First-principles data

At the r²SCAN level, the (211) surface plane of Heusler ScPd2Al (space group Fm-3m) (remark: perhaps lowered by a distortion) shows a surface energy of 1.58 J/m².